Simulation summary

[r²SCAN+rVV10] UCr2K2Te6 (space group C2/m): volume per atom = 33 Å³/atom
[r²SCAN+rVV10] Bi2AuSr2 (space group C2/m): volume per atom = 32 Å³/atom
[r2SCAN] (GdxY1−x)2Ti2O7 (x = 0.125) (space group Fd-3m), chemically disordered alloy: volume per atom = 12 Å³/atom
[HISS] HgZn2LaSi (space group I4mm): volume per atom = 20 Å³/atom